## Ca3Zn3Ga8 (Immm)
r2SCAN results
interband ε2 (0.5 eV): 81
interband ε2 (0.75 eV): 44
interband ε2 (1 eV): 33
interband ε2 (1.25 eV): 35
interband ε2 (1.5 eV): 34
interband ε2 (2 eV): 32

## BaSrMg10 (Pmmm)
r2SCAN results
interband ε2 (3 eV): 5.6
interband ε2 (5 eV): 1.3